Simulation summary

Formula; Symmetry; Case; observed; Functional; Remark; Result
BP(110) (F-43m) grown on MgAs4(100) (P41212); -; -; -; r2SCAN+rVV10 with HSE06 band edges; -; "valence-band offset (film minus the substrate) -0.28 eV; conduction-band offset (film minus the substrate) 0.27 eV"
Ag2La2O2SeS; #99; -; -; r2SCAN with spin–orbit coupling; -; "intrinsic a-axis conductivity per unit relaxation time (σa/τ) at T = 900 K 0.00019 ×10¹⁸ per Ω m s; σcc/τ at zero doping and T = 900 K 0.00012 ×10¹⁸ per Ω m s"
PtHoSi; #62; -; -; r2SCAN; -; "λep 0.50; partial λ of the lowest three phonon branches relative to λ_tot 18 %; superconducting critical temperature Tc in the absence of 4f moments 0.96 K; anisotropic-gap critical temperature with the 4f electrons treated as non-magnetic 1.1 K; Tc (McMillan, no 4f moments) 1.1 K; superconducting Tc^AD with 4f magnetism ignored 1.1 K"
MgLa2O4; #64; -; -; a learned potential, harmonic, on a structure that the potential relaxed and DFT didn't; -; "frequency of the softest zone-centre optic mode with a machine-learning interatomic potential (negative when imaginary) 77 cm⁻¹; ML-potential frequency of the top Gamma-point phonon excluding the LO shift 703 cm⁻¹; MLIP-predicted frequency of the softest cell-doubling mode (negative for an unstable mode) -58 cm⁻¹; largest imaginary phonon frequency from a machine-learning potential (given as negative, 0 if none) -58 cm⁻¹; highest phonon frequency from a machine-learned interatomic potential 728 cm⁻¹"
Nb2NiAl3; R-3m; -; -; r2SCAN; -; formation energy -0.57 eV/atom
Si (silicon); #206; +1.5% uniaxial strain along [001]; -; r2SCAN; -; "energy difference ΔE with respect to the unstrained lattice 2.371 meV/atom; σ (uniaxial, tension positive) 2.767 GPa"
Cr2RaO6; #63; temperature: 300, mass of: Ra, mass: 137.3; -; Boltzmann equation in r2SCAN+U, with Ra's mass set to 137.3; without scattering by spins; "Tr(κph)/3 at T = 300 K from the phonon Boltzmann equation at the r2SCAN+U level, with one atomic species assigned a different mass 2.55 W/mK; largest principal value of the r2SCAN+U BTE lattice thermal conductivity tensor at 300 K after mass substitution on one element 4.65 W/mK; κ_lat along the lowest-conductivity axis (T = 300 K, BTE, r²SCAN+U, mass of one atomic species changed) 1.36 W/mK; lattice thermal conductivity anisotropy ratio κ_max/κ_min at 300 K (BTE, r2SCAN+U, one element's mass changed) 3.41; isotopically pure κ_lat at 300 K (orientational average, phonon BTE, r²SCAN+U, mass substitution on one element) 2.58 W/mK; a-axis lattice thermal conductivity at 300 K (BTE, r2SCAN+U, atomic mass of one element modified) 1.36 W/mK"
Ru2Mo; #15; -; -; HSE06; -; calculated VBM–CBM gap 0.00 eV
SrBeZr2N4; Cmcm; -; -; r2SCAN shifted to the HSE06 gap; -; "n∞ 2.70; high-frequency dielectric constant 7.30; real refractive index (589 nm) 3.01; optical anisotropy Δn in the long-wavelength limit 0.116; birefringence (λ = 589 nm) 0.334; photon energy at which the direct absorption coefficient reaches 1 μm⁻¹ 2.23 eV"
BaSi6ON8; #44; electron carriers; -; HSE06 with spin–orbit coupling; -; "max. power factor/τ (T = 300 K) 19 ×10¹⁰ W/(m K² s); max. power factor/τ (T = 600 K) 40 ×10¹⁰ W/(m K² s); max. power factor/τ (T = 900 K) 51 ×10¹⁰ W/(m K² s)"
YAsO4 (yttrium arsenate); #14; -; -; HSE06; -; "calculated min. direct gap 6.15 eV; calculated band gap with SOC 6.13 eV"
ordered Sn0.125Si0.875; #115; on the lattice of GeSi7; -; HSE06; -; calculated VBM–CBM gap 0.69 eV
V2FeO6; #12; -; -; r2SCAN+U; -; second-order elastic constant C46 -2.8 GPa
NdK3As2S8; #15; -; -; r2SCAN+rVV10; -; "mean Bader atomic volume of potassium 21.6 Å³; mean Bader atomic volume of neodymium 18.8 Å³; mean Bader atomic volume of arsenic 14.0 Å³; mean Bader atomic volume of sulfur 32.9 Å³"
(Ag0.6335Cu0.3665)2ZnSnS4; #121; random solid solution; -; r2SCAN; -; "mixing energy per atom (ΔE_mix) 8.7 meV/atom; regular-solution coefficient of the mixing energy 0.150 eV per shared site; crystallographic density Dx 4.74 g/cm3; (V − V_Vegard)/V_Vegard -0.2 %"
AgBa2SbO6; #87; -; -; r2SCAN with spin–orbit coupling; The undoped crystal's own electrons and holes change the coefficient by 10 μV/K or more up to 10¹⁸ per cm³ at 600 K and up to 10²⁰ at 900 K, and the second set's often at heavier doping and lower temperature too. Those values, of which some even have their sign reversed, hang on the gap, and on giving electrons and holes the same relaxation time. r2SCAN usually makes a gap too narrow. HSE06 gives these bands a gap of 1.86 eV; "thermoelectric power of the undoped crystal at 600 K -226 μV K⁻¹; thermoelectric power of the undoped crystal at 900 K -200 μV K⁻¹"
BaHSeI; #186; -; -; r2SCAN; -; formation energy -1.44 eV/atom
Hf2ZrIr2CuAl3; Amm2; -; -; r2SCAN; -; "electric field gradient Vzz at Zr 8.02 ×10²¹ V/m²; asymmetry parameter η of the Zr EFG tensor 0.10"
Mn2MoB4; #71; -; -; revTPSS; -; formation energy -0.55 eV/atom
V4MnRu; P4/mmm; -; -; PBEsol; -; near-Fermi-level density of states (DOS, window half-width ≈ 0.2 eV) 0.639 states/eV per atom
Ta9Te8; P1; -; -; r2SCAN; -; "Ta 5d orbital occupancy per atom 4.1; centroid of the occupied Ta 5d PDOS (EF = 0) -2.50 eV; Te 5s orbital occupancy per atom 1.7; centroid of the occupied Te 5s PDOS (EF = 0) -12.40 eV; Te 5p orbital occupancy per atom 4.2; centroid of the occupied Te 5p PDOS (EF = 0) -4.11 eV"
wurtzite BeO; P63mc; -; longitudinal speed of sound 11.5 km/s (ceramic, sample density 2.84 g/cm3, not fully dense), transverse speed of sound 7.03 km/s (ceramic, sample density 2.84 g/cm3, not fully dense), Debye temperature 1173 K; revPBE; -; "longitudinal sound speed 11.7 km/s; shear wave velocity 7.18 km/s; Debye characteristic temperature 1223 K"
PtGe2 in contact with AlGaSb2(001); -; -; -; r2SCAN with HSE06 band edges; "this method failed a lab check: a barrier's change between two contacts on one III–V crystal; this method failed a lab check: a barrier's change between two nitrides or other such compounds on Si or Ge"; "φBn 0.55 eV; φBp 0.29 eV"
C2/c clinoferrosilite (ferrous metasilicate); -; -; -; r2SCAN+U; -; "second-order elastic constant C44 67.5 GPa; second-order elastic constant C55 23.0 GPa; second-order elastic constant C66 37.1 GPa; second-order elastic constant C15 28.1 GPa; second-order elastic constant C25 30.2 GPa; second-order elastic constant C35 51.2 GPa"